First-principles data

monoclinic CdP4 in P21/c, structure from r2SCAN relaxation / QSGW with the vertex / calculated Eg: 1.09 eV [expt.: band gap 1.15 eV (monoclinic, polycrystal, thermal gap from electrical measurements, resistivity and Hall constant)]
TlH2N in P21/m, +1% biaxial strain in the (001) plane / B1WC (remark: doubtful: a label or description may not fit the structure that was computed) / calculated Eg: 1.51 eV
monoclinic C5H5Cl3Zr in P21/m, under 1.5 GPa / M06-2X / calculated Eg: 7.05 eV
Li2Cd2O3 in R-3m / hybrid DFT (HSE06) / calculated Eg: 2.45 eV